{"compound": "RhCu₄Zn₂", "space_group": "R-3m, rhombohedral", "method": "r2SCAN meta-GGA", "unit cell volume (hexagonal axes, 21 atoms) [Å³]": 258.7, "volume per atom [Å³]": 12.32}
{"compound": "AgHg2GaTe4", "space_group": "I-4", "method": "HSE06+D3", "unit cell volume [Å³]": 500.3, "number of formula units Z": 2}
{"compound": "rock-salt scandium monoselenide", "method": "DFT (PBEsol)", "unit cell volume [Å³]": 157.0, "number of formula units Z": 4}
{"compound": "Ta₂BSe₂", "space_group": "R-3m, rhombohedral", "method": "r²SCAN+rVV10", "unit cell volume (hexagonal axes, Z = 3) [Å³]": 267.0}
{"compound": "CaCuAl", "space_group": "P-62m, hexagonal", "method": "OFR2", "unit cell volume (9 atoms) [Å³]": 174.5}
{"compound": "BaSrScTiO₆", "space_group": "F-43m, cubic", "method": "r2SCAN meta-GGA", "unit cell volume [Å³]": 529.7, "number of atoms in the cell": 40}
{"compound": "Sn₂Se₅", "space_group": "C2/m, monoclinic", "method": "HSE06 hybrid DFT", "unit cell volume (14 atoms) [Å³]": 431.2}
{"compound": "AlMo", "space_group": "Cmmm, orthorhombic", "method": "PET-OMAD-S (machine-learned potential)", "unit cell volume (Z = 2) [Å³]": 59.56}